| crystal | symmetry | functional | calculated least direct gap by G0W0, before the exciton [eV] |
|---|---|---|---|
| monoclinic Ti2(PO4)2(SO4) | Pc, No. 7 | G₀W₀@r2SCAN | 5.37 |